At the DFT-PBEsol level, CuZrY4 [P4/mmm, #123] shows a compression modulus of 54 GPa.
According to DFT (r2SCAN), CaFeAl9 [P63/mmc] has a compression modulus of 80 GPa.